- tetragonal MgNi8 [I4/mmm]: r²SCAN unscreened plasma energy of free electrons 5.21 eV, lowest plasmon 10.76 eV, plasmonic quality −ε1/ε2 at 633 nm 0.60, sunlight absorbed by an opaque piece 30 %, daylight through a 10 nm film 22 %, width of hyperbolic range 0.00 eV
- FrK4H5 [C2/m]: r2SCAN + SOC r2SCAN gap with the coupling 3.12 eV
- monoclinic MgV2O6 [C2/c], 600 K: r²SCAN frequency below which heat is carried in 100 nm grains (50%) 132 cm-1, frequency below which heat is carried in 100 nm grains (90%) 779 cm-1
- MgHg3Te4 [Amm2]: r²SCAN volume 35 Å³/atom
- CsReBrCl3 [Ama2]: r2SCAN+rVV10 bulk modulus 18 GPa
- triclinic SrCeAg2Br8 [P-1]: r2SCAN+rVV10 field gradient Vzz (Ag) -8.84 ×10²¹ V/m², field gradient's asymmetry (Ag) 0.39, field gradient Vzz (Sr) 4.50 ×10²¹ V/m², field gradient's asymmetry (Sr) 0.74, quadrupole coupling size (Sr) 33.2 MHz, highest NQR line (Sr) 5.28 MHz
- trigonal Ga2AlBN4 [P3m1]: r²SCAN (remark: without LO-TO splitting) highest zone-center phonon frequency 1115 cm-1
- cubic ordered Cd0.75Zn0.25S [P-43m]: Boltzmann equation in r2SCAN+rVV10 share of the lattice thermal conductivity that is tunnelling between modes at 300 K by the Boltzmann equation in r2SCAN 2.14 %, ratio of the best direction's lattice thermal conductivity to the worst's at 300 K by the Boltzmann equation in r2SCAN 1.00, lattice thermal conductivity in its worst direction at 300 K by the Boltzmann equation in r2SCAN 9.38 W/(m K), mean width of the phonons, as a share of their frequency, in r2SCAN with dispersion forces at 300 K 0.8 %, mean lattice thermal conductivity at 300 K by the Boltzmann equation in r2SCAN 9.38 W/(m K)
- trigonal Na2LiRhH6 [P-3m1], under biaxial strain of -1.6% in the (0001) plane: HSE06+BSE energy of the lowest bright exciton 3.590 eV, refractive index at 589 nm with excitons 2.081
- orthorhombic Ra4PoI5 [Immm]: r2SCAN+rVV10 colour CIELAB (L*) 35, colour CIELAB (a*) -1, colour CIELAB (b*) -8, colour CIELAB (C*) 8
- InTaO4 [Pnc2], at 300 K: r²SCAN lattice thermal conductivity within one 100 nm grain (a) 7.4 W/(m K), lattice thermal conductivity within one 100 nm grain (b) 6.3 W/(m K), lattice thermal conductivity within one 100 nm grain (c) 5.3 W/(m K)
- 4H-SiC [P6_3mc], fluorine at the carbon position next to a carbon vacancy: HSE binding energy (positive if they attract) (Fermi level at the valence band's top) -1.81 eV, binding energy (positive if they attract) (Fermi level at mid-gap) 1.35 eV, binding energy (positive if they attract) (Fermi level at the conduction band's bottom) 2.34 eV, binding energy (positive if they attract) (between neutral defects) 2.34 eV
- orthorhombic SrCuGa3 [Cmcm]: r²SCAN formation energy -0.4 eV/atom
- monoclinic Pa2C2S [C2/c]: r²SCAN elastic constant (C46) -31.2 GPa
- CuAu(101) on Ta2O5(110) (B-type pentoxide structure): r2SCAN+rVV10 spacing 2.18 Å
- monoclinic Ca2Mg3Pd2 [C2/m]: r²SCAN mean Bader charge (Ca) 1.32 e, mean Bader charge (Mg) 1.06 e, mean Bader charge (Pd) -2.90 e
- CsPbF3(100) [Pm-3m] on Si(111) [Fd-3m], coincidence cell 3: r2SCAN+rVV10 with HSE06 band edges valence offset (film less substrate) -0.772 eV, conduction offset (film less substrate) 0.873 eV
- monoclinic Tb3Si2O6Cl5 [C2/m]: r²SCAN (remark: has imaginary modes) electronic permittivity 3.03, refractive index 1.74, birefringence 0.053, reflectance below the gap 0.073, electronic polarisability 30.2 Å³ per formula unit, highest polar longitudinal frequency 1152 cm-1
- tetragonal Ag2BeSiS4 [I-4]: r²SCAN (remark: signs depend on the cell's orientation) Pockels coefficient (r41) -2.14 pm/V, Pockels coefficient (r63) -1.94 pm/V, Pockels coefficient (r13) -0.51 pm/V, Pockels coefficient (r51) -0.27 pm/V
- YAgF4 [P4/mmm], electrons: HSE06 + SOC Seebeck coefficient at 600 K (doping 1e+18 per cm³) -512 μV/K, Seebeck coefficient at 600 K (doping 1e+19 per cm³) -316 μV/K, Seebeck coefficient at 600 K (doping 1e+20 per cm³) -138 μV/K
- tetragonal MgSn3O4 [I4mm]: rev-vdW-DF2 formation energy -1.7 eV/atom
- monoclinic GaV3O9 [C2/c]: r²SCAN shear modulus 30 GPa, Young's modulus 74 GPa
- monoclinic Li3ScAt6 [C2/m], wavelength: 193: HSE refractive index at 193 nm on HSE06's bands 2.40, birefringence at 193 nm on HSE06's bands 0.132
- CdZnTe2(100) [P-4m2] [zincblende (110)] on SrHBr(001) [P4/nmm]: r2SCAN+rVV10 with HSE06 band edges valence offset (film less substrate) 1.68 eV, conduction offset (film less substrate) -1.57 eV
- MoZnGa2 [I4/mmm]: r²SCAN formation energy -0.2 eV/atom
- monoclinic La2Ir2Zn3 [C2/m], 193Ir Mössbauer spectroscopy: r²SCAN isomer shift against Ir metal (Ir) 1.06 mm/s
- hexagonal Zr5GaSn3 [P6_3/mcm], (0001)-oriented surface, terminated by Zr3Sn3 over Zr2Ga and, on the other side, terminated by Zr2Ga over Zr3Sn3: r²SCAN mean surface energy 1.73 J/m², mean tensile surface stress averaged over directions 1.5 N/m
- elpasolite Cs2NaBiF6: r²SCAN shear modulus 19.5 GPa, Young's modulus 49.8 GPa, Poisson ratio 0.27, density 5.30 g/cm³, hydrostatic bulk modulus 36.8 GPa, universal anisotropy index 0.05
- rhombohedral Ca5Sm2Rh [R-3m]: r2SCAN, for the best-conducting or the mean polarisation energy of the lowest plasmon for the best-conducting or the mean polarisation 9.62 eV
- rhombohedral Cs2Mo4O13 [R3]: r2SCAN+U density 4.47 g/cm³, energy above competing phases 11 meV/atom
- orthorhombic GaAlAsSb [Pmc2_1]: LDA lowest optical phonon at the zone centre (negative if imaginary) 45.85 cm⁻¹
- orthorhombic NbIrSe4 [Pmn2_1]: r2SCAN+rVV10 electrons per atom (filled shells, Ir 5d) 7.6, band centre from the valence band top (filled shells, Ir 5d) -3.50 eV, electrons per atom (filled shells, Nb 4d) 4.0, electrons per atom (filled shells, Se 4p) 4.3, band centre from the valence band top (filled shells, Se 4p) -3.37 eV